Computed values

NiS3O9 (Cc, monoclinic)
functional: r2SCAN+U
volume: 13.9 Å³/atom